Formula	Symmetry	Theory	Result
Sc8As3Se4	C2/m	r²SCAN	density 4.71 g/cm³; energy above competing phases 48 meV/atom; cohesive energy 5.01 eV/atom; states at Fermi level 0.46 per eV per atom
HfTa3C4	Cmmm, No. 65	r²SCAN	density 14.01 g/cm³; energy above competing phases -2 meV/atom; cohesive energy 8.40 eV/atom; states at Fermi level 0.28 per eV per atom
MnOs2O6	P4_2/mnm, No. 136	HSE06	density 9.26 g/cm³; energy above competing phases 12 meV/atom
ZrMnSn	P4/nmm	r²SCAN	density 7.17 g/cm³; cohesive energy 4.46 eV/atom; states at Fermi level 0.488 per eV per atom